[optB88-vdW] VSn₄S₆Se₄ [No. 156]: net magnetization = 0.1 Bohr magnetons per atom